Calculated properties

| Crystal | Space group | Theory | Permittivity at 633 nm (ε1) | Permittivity at 633 nm (ε2) |
|---|---|---|---|---|
| La$_{2}$Ni$_{3}$Sb$_{4}$ | P-4m2 | DFT-r2SCAN | 1.7 | 15 |
| Ba$_{2}$PdGa$_{7}$ | P-4m2 | DFT-r2SCAN | -3.9 | 27 |
| Ba$_{2}$Au$_{3}$Ga$_{4}$Si | P-4m2 | DFT-r2SCAN | -6.7 | 18 |
| MnZn$_{2}$ | I4$_{1}$/amd | DFT-r2SCAN | -8.5 | 23 |
| ordered Sr$_{0.75}$Ca$_{0.25}$Zn | P4/mmm | DFT-r2SCAN | -6.4 | 11 |
| La$_{2}$MgAg | P4/mmm | DFT-r2SCAN | -7.3 | 14 |
| YCo$_{3}$Sn$_{2}$ | P6/mmm | DFT-r2SCAN | 1.2 | 18 |
| TiTa2Se6 | C2/m | r²SCAN+rVV10 | 0.04 | 5.3 |
| BaAg$_{2}$BiS$_{4}$ | I-42m | r²SCAN+rVV10 | 9.9 | 2.0 |
| Ca$_{6}$Bi$_{2}$ON | Fm-3m | DFT-r2SCAN | 5.2 | 0.68 |
| MoMn$_{2}$ | Fd-3m | DFT-r2SCAN | 5.8 | 32 |
| Ti$_{2}$Rh | Cmcm | DFT-r2SCAN | -5.9 | 25 |